Computed values

Co4Sb3AsS4 (P1) | HSE06 | mean distance from Sb to its 4 nearest neighbours: 2.486 Å